formula & space group & method & vib. free energy (50 K) [meV/atom] & vib. free energy (100 K) [meV/atom] & vib. free energy (200 K) [meV/atom] & vib. free energy (298 K) [meV/atom] & vib. free energy (600 K) [meV/atom] & vib. free energy (1000 K) [meV/atom] \\
\hline
PdSe$_{2}$Br$_{6}$ & P$\bar{1}$, No. 2 & r2SCAN+rVV10 & 20 & 12 & -19 & -60 & -233 & -520 \\